Task: estimate the r2SCAN+rVV10 result for hexagonal AlPO4·6H2O (P63mc, No. 186).
Answer: magnetic moment per formula unit 0.00 μB

Q: What does r2SCAN meta-GGA give for Ti7C (R3m)?
A: The net moment per formula unit is 0.00 μB.

Task: estimate the r2SCAN+rVV10 result for monoclinic Ag2Gd2TeSe3 (Cm, No. 8).
Answer: magnetic moment 0.00 μB/formula unit

Task: estimate the HSE06+D3 result for monoclinic Ni3Ta (P21/m, No. 11).
Answer: total magnetic moment 0.00 μB per formula unit

Q: What does r2SCAN+rVV10 give for monoclinic Zn3As2O8 (P21/c, No. 14)?
A: The total magnetization per formula unit is 0.00 Bohr magnetons.

Task: estimate the r2SCAN+rVV10 result for tetragonal SnMgN2 (P-4m2, No. 115).
Answer: total magnetic moment per formula unit 0.00 μB

Task: estimate the r2SCAN meta-GGA result for orthorhombic GdOF (Cmcm, No. 63).
Answer: total magnetic moment per formula unit 0.00 μB

Task: estimate the r2SCAN+rVV10 result for rhombohedral MgRb3CsI6 (R-3c, No. 167).
Answer: magnetic moment 0.00 μB/formula unit

Q: What does r2SCAN meta-GGA give for triclinic Mo2CuLuO8 (P-1, No. 2)?
A: The total magnetization per formula unit is 0.00 Bohr magnetons.

Q: What does HSE06 hybrid DFT give for Ag3Ge5As6 (I-43m)?
A: The magnetic moment is 0.00 μB per formula unit.

Q: What does r2SCAN meta-GGA give for orthorhombic Al6Co5Mn (Cmmm, No. 65)?
A: The total spin moment per formula unit is 1.64 μB.

Q: What does GGA-PBEsol give for Bi6Cu5O12 (P-1)?
A: The total spin moment is 0.00 μB per formula unit.

Task: estimate the r2SCAN meta-GGA result for NaGaF4 (C2/m).
Answer: magnetic moment per formula unit 0.00 μB

Q: What does PBEsol+SOC give for ZrNi8 (I4/mmm)?
A: The net magnetic moment is 1.77 μB/formula unit.

Q: What does r2SCAN+U give for rhombohedral ZnTiWP3O12 (R3c, No. 161)?
A: The magnetic moment per formula unit is 3.00 μB.

Task: estimate the r2SCAN+rVV10 result for hexagonal LaBr (P63/mmc, No. 194).
Answer: net moment 0.00 μB/formula unit